Calculated properties

## CoMn5O12 (space group C2/m)
r2SCAN+U+rVV10 results
mean net atomic charge of Co from Bader analysis: 1.68 e
mean net atomic charge of Mn from Bader analysis: 2.00 e
mean net atomic charge of O from Bader analysis: -0.97 e

## Mg₂Rh₆C (space group Fm-3m, No. 225)
r2SCAN results
mean net atomic charge of Mg from Bader analysis: 1.63 e
mean net atomic charge of Rh from Bader analysis: -0.43 e
mean net atomic charge of C from Bader analysis: -0.66 e

## MgNiP2O7 (space group P-1)
r2SCAN+U results
mean net atomic charge of Mg from Bader analysis: 1.79 e
mean net atomic charge of Ni from Bader analysis: 1.43 e
mean net atomic charge of P from Bader analysis: 3.89 e
mean net atomic charge of O from Bader analysis: -1.57 e

## CoAuSn₄ (space group P4/mmm, No. 123)
r2SCAN results
mean net atomic charge of Co from Bader analysis: -0.41 e
mean net atomic charge of Au from Bader analysis: -1.01 e
mean net atomic charge of Sn from Bader analysis: 0.35 e

## ordered LaPt₂Sn₁.₅Ge₀.₅ (space group P-4m2, No. 115)
r2SCAN results
mean net atomic charge of La from Bader analysis: 1.65 e
mean net atomic charge of Pt from Bader analysis: -1.26 e
mean net atomic charge of Sn from Bader analysis: 0.53 e
mean net atomic charge of Ge from Bader analysis: 0.17 e

## Bi₂MgO₅ (space group Pbca, No. 61)
r2SCAN results
mean net atomic charge of Bi from Bader analysis: 2.27 e
mean net atomic charge of Mg from Bader analysis: 1.76 e
mean net atomic charge of O from Bader analysis: -1.26 e

## SrP₂ (space group P2₁/m, No. 11)
r2SCAN results
mean net atomic charge of Sr from Bader analysis: 1.41 e
mean net atomic charge of P from Bader analysis: -0.70 e

## La₈As₃P₄ (space group C2/m, No. 12)
r2SCAN+rVV10 results
mean net atomic charge of La from Bader analysis: 1.58 e
mean net atomic charge of As from Bader analysis: -1.74 e
mean net atomic charge of P from Bader analysis: -1.79 e

## C₄H₄N₄O₂ (space group Pccn, No. 56)
r2SCAN+rVV10 results
mean net atomic charge of C from Bader analysis: 0.82 e
mean net atomic charge of H from Bader analysis: 0.33 e
mean net atomic charge of O from Bader analysis: -0.51 e
mean net atomic charge of N from Bader analysis: -0.89 e

## Nb₂RhZn (space group Pmmm, No. 47)
r2SCAN results
mean net atomic charge of Nb from Bader analysis: 0.76 e
mean net atomic charge of Rh from Bader analysis: -1.14 e
mean net atomic charge of Zn from Bader analysis: -0.38 e

## NaAgSn2Cl6 (space group R3)
r2SCAN+rVV10 results
mean net atomic charge of Na from Bader analysis: 0.88 e
mean net atomic charge of Ag from Bader analysis: 0.63 e
mean net atomic charge of Sn from Bader analysis: 1.33 e
mean net atomic charge of Cl from Bader analysis: -0.69 e

## Ca₄CrN₄ (space group Pnma, No. 62)
r2SCAN results
mean net atomic charge of Ca from Bader analysis: 1.45 e
mean net atomic charge of Cr from Bader analysis: 1.10 e
mean net atomic charge of N from Bader analysis: -1.72 e

## ytterbium stannate pyrochlore
r2SCAN results
mean net atomic charge of Yb from Bader analysis: 2.19 e
mean net atomic charge of Sn from Bader analysis: 2.58 e
mean net atomic charge of O from Bader analysis: -1.36 e

## MoMn₂P (space group Cmcm, No. 63)
r2SCAN results
mean net atomic charge of Mo from Bader analysis: 0.45 e
mean net atomic charge of Mn from Bader analysis: 0.41 e
mean net atomic charge of P from Bader analysis: -1.26 e

## LaCo6Ge6 (space group P6/mmm)
r2SCAN results
mean net atomic charge of La from Bader analysis: 1.35 e
mean net atomic charge of Co from Bader analysis: -0.09 e
mean net atomic charge of Ge from Bader analysis: -0.14 e

## Ni₄Sb₃Se₅ (space group R3, No. 146)
r2SCAN results
mean net atomic charge of Ni from Bader analysis: 0.19 e
mean net atomic charge of Sb from Bader analysis: 0.55 e
mean net atomic charge of Se from Bader analysis: -0.48 e

## MnPt₃Ga₂ (space group C2/m, No. 12)
r2SCAN results
mean net atomic charge of Mn from Bader analysis: 0.98 e
mean net atomic charge of Pt from Bader analysis: -0.84 e
mean net atomic charge of Ga from Bader analysis: 0.77 e

## HfAgZn (space group P4/nmm, No. 129)
r2SCAN results
mean net atomic charge of Ag from Bader analysis: -0.22 e
mean net atomic charge of Zn from Bader analysis: -0.34 e

## La₃Pd₂Cu (space group P4/mmm, No. 123)
r2SCAN results
mean net atomic charge of La from Bader analysis: 1.33 e
mean net atomic charge of Pd from Bader analysis: -1.41 e
mean net atomic charge of Cu from Bader analysis: -1.18 e

## ordered Cs₀.₅K₀.₅AlCl₄ (space group R-3, No. 148)
r2SCAN+rVV10 results
mean net atomic charge of Cs from Bader analysis: 0.89 e
mean net atomic charge of K from Bader analysis: 0.88 e
mean net atomic charge of Al from Bader analysis: 2.46 e
mean net atomic charge of Cl from Bader analysis: -0.84 e

## Ba₃InAs₃ (space group Cmce, No. 64)
r2SCAN+rVV10 results
mean net atomic charge of Ba from Bader analysis: 1.33 e
mean net atomic charge of In from Bader analysis: 0.57 e
mean net atomic charge of As from Bader analysis: -1.52 e

## MgCrN₂ (space group P6₃/mmc, No. 194)
r2SCAN results
mean net atomic charge of Mg from Bader analysis: 1.71 e
mean net atomic charge of Cr from Bader analysis: 1.60 e
mean net atomic charge of N from Bader analysis: -1.66 e

## LiVH₄P₄O₁₄ (space group P-1, No. 2)
r2SCAN+U+rVV10 results
mean net atomic charge of Li from Bader analysis: 0.94 e
mean net atomic charge of V from Bader analysis: 2.07 e
mean net atomic charge of H from Bader analysis: 0.67 e
mean net atomic charge of P from Bader analysis: 3.89 e
mean net atomic charge of O from Bader analysis: -1.52 e

## Sr₄Pd₃Cu (space group Pmm2, No. 25)
r2SCAN results
mean net atomic charge of Sr from Bader analysis: 1.28 e
mean net atomic charge of Pd from Bader analysis: -1.40 e
mean net atomic charge of Cu from Bader analysis: -0.94 e